{"formula": "Zn5Ga2Al", "sg": "Pbam, No. 55", "xc": "DFT-r2SCAN", "average volume of zinc atoms by Bader partitioning [Å³]": 14.9, "average volume of gallium atoms by Bader partitioning [Å³]": 17.4, "average volume of aluminum atoms by Bader partitioning [Å³]": 12.7}
{"formula": "PbZnCoF6", "sg": "P-31c, No. 163", "xc": "r2SCAN+U", "size of the spin moment per cobalt atom with spin-orbit interaction included [μB]": 2.65, "total spin magnetic moment with spin-orbit coupling [μB per formula unit]": 3.00}